Simulation summary

Within GGA-PBEsol, a (110)-oriented film of NbMo (approx. thickness 9 Å, Ti instead of the outermost Nb) is found to have a workfunction of 4.38 eV.

Within r2SCAN+U+rVV10, V2Cl3F [C2/m, No. 12] is found to have an occupation n_3d per V atom of 3.5, a vanadium 3d band centre (filled states only, valence band top at zero) of -0.95 eV, an occupation n_3p per Cl atom of 5.5, a chlorine 3p band centre (filled states only, valence band top at zero) of -4.15 eV, an occupation n_2p per F atom of 5.7 and a fluorine 2p band centre (filled states only, valence band top at zero) of -6.05 eV.

In3NAsSb [Cm] (Cm order with 56% unlike pairs) was studied in HSE, where its calculated band-gap energy equals 0.00 eV.

Within PBEsol+D3(BJ), In3Se2S2 [C2/m, No. 12] (remark: doubtful: it includes the strain energy of another functional's geometry) is found to have a formation enthalpy of -0.57 eV/atom.

Sr2MgGa2 [P4/mbm, No. 127] was studied in r²SCAN, where its first-neighbor distance r(Ga–Ga) equals 2.57 Å, its nearest-neighbour Mg–Ga distance equals 3.13 Å and its nearest-neighbour Sr–Ga distance equals 3.31 Å.

CuAlTeS [I212121] was studied in r2SCAN + spin-orbit coupling (remark: The undoped crystal's own electrons and holes change the coefficient by 10 μV/K or more up to 10¹⁸ per cm³ at 900 K, and the second set's often at heavier doping and lower temperature too. Those values hang on the gap, and on giving electrons and holes the same relaxation time. r2SCAN usually makes a gap too narrow. HSE06 gives these bands a gap of 1.65 eV), where its Seebeck coefficient S of the undoped material at 600 K equals -550 uV/K and its Seebeck coefficient S of the undoped material at 900 K equals -387 uV/K.

RbCrSe2 [R3m] was studied in r²SCAN (remark: without LO-TO splitting), where its highest phonon wavenumber at q = 0 (without LO–TO splitting) equals 268 cm⁻¹.

Zr on Al's site in amorphous Al2O3 was studied in HSE (remark: this method missed its lab check; a learned potential made the glass; often inside a band), where its standard deviation over sites of the vertical charge transition level above the VBM, charge +1 to 0 equals 0.19 eV.

Zr3Ti2Ga3 (10-11) [P6_3/mcm, No. 193] (a half layer of Zr termination above TiGa, ZrGa, TiGa and 2 Zr) was studied in r²SCAN, where its change in distance of the outermost Zr atoms from the slab midplane on relaxation equals -0.34 Å.

Sr2ZnIn8 [P4/mmm, No. 123] was studied in r²SCAN, where its DOS at EF equals 0.45 per eV per atom.

Within r²SCAN, Ca6Mg2Ir [Fm-3m, No. 225] is found to have an ε2^inter(3 eV) of 3.6 and an ε2^inter(5 eV) of 2.9.

Within r²SCAN, Rb2NaInH6 [Fm-3m, No. 225] is found to have a me* (DOS) of 0.36 m0, a Nc at 300 K of 5.4e+18 per cm³, a splitting between the lowest and second-lowest conduction bands of 3.93 eV, a hole effective mass mp* of 0.89 m0, a hole density-of-states effective mass of 2.0 m0 and an effective valence band density of states (300 K) of 6.9e+19 per cm³.

NiPt3B2 [Pm] was studied in r²SCAN, where its plasma energy ħω_p equals 5.25 eV, its vF,rms equals 7.09 ×10⁵ m/s, its ρ0λ product equals 12.9 ×10⁻¹⁶ Ω m², its minimum plasma frequency equals 4.42 eV, its ωp,max equals 6.28 eV and its electrical resistivity times electron mean free path (ρ·λ) for transport along the best axis equals 9.00 ×10⁻¹⁶ Ω m².

Ge3Si7 [R3m, No. 160] (-0.75% isotropic strain within the (0001) plane) was studied in Tersoff (force field), where its lowest optical phonon frequency at Γ (imaginary shown as negative) equals 71.06 cm⁻¹.

Within r²SCAN, Ba2Pd5B4 [C2/m, No. 12] is found to have an occupation n_5p per Ba atom of 6.0, a DOS-weighted average of E − EF over occupied Ba 5p states of -13.53 eV, an occupation n_4d per Pd atom of 9.3, a DOS-weighted average of E − EF over occupied Pd 4d states of -3.17 eV, an occupation n_2p per B atom of 2.7 and a DOS-weighted average of E − EF over occupied B 2p states of -4.00 eV.

Y3NiZn3 [Imm2] was studied in r²SCAN (remark: metallic, and in good metals electrons carry most of the heat), where its bulk/shear modulus ratio equals 3.15, its compressional wave velocity equals 4.13 km/s, its transverse wave speed cT equals 1.95 km/s, its mean sound speed equals 2.19 km/s, its characteristic Debye temperature Θ equals 235 K and its minimum phonon thermal conductivity equals 0.58 W/(m K).

Y2Rh2CuSi3 (011) [Amm2, No. 38] (Y termination above Rh, Si and Cu and, on the other side, Y termination above Rh, Si and Si) was studied in r²SCAN, where its surface energy γ̄ (mean of top and bottom surfaces) equals 1.88 J/m^2 and its mean surface stress (fxx + fyy)/2 (tension positive) equals 0.9 N/m.

CeInGa2I6 [R3] was studied in r2SCAN+U, where its calculated Eg^dir equals 1.50 eV and its calculated energy gap including spin-orbit interaction equals 1.40 eV.

Within r2SCAN+rVV10, NiPtF2 [R-3m] is found to have a magnetic moment of 0.62 μ_B/atom.

SrNiP [P-6m2] (on the lattice of SrPtP) was studied in LDA (remark: doubtful), where its magnetic moment equals 0.00 μ_B/atom.

NaNbO2F2 [P21/c] was studied in r²SCAN, where its average volume of sodium atoms by Bader partitioning equals 8.5 Å³, its average volume of niobium atoms by Bader partitioning equals 9.0 Å³, its average volume of oxygen atoms by Bader partitioning equals 15.3 Å³ and its average volume of fluorine atoms by Bader partitioning equals 15.7 Å³.

Cd substituting for Cu in Cu2Cr3TaS8 [P2/m] (1 in 4) was studied in r²SCAN (remark: not the ground state), where its lattice parameter a equals 6.088 Å, its lattice constant b equals 6.989 Å, its c equals 5.969 Å, its average of the 6 shortest interatomic distances from the doping site equals 2.673 Å and its relative change in volume per atom equals 5.904 %.

Within HSE, Mg2Zn3S4Se [R3m] (on the lattice of Mg2Cd3S4Se) is found to have an avg. NN distance rNN of 2.485 Å and an average distance from the Zn site to its 4 nearest neighbors of 2.509 Å.

Mg6Rh2Pd [P-3m1, No. 164] was studied in GGA-PBEsol, where its intrinsic resistivity at 300 K equals 7.1 uOhm cm.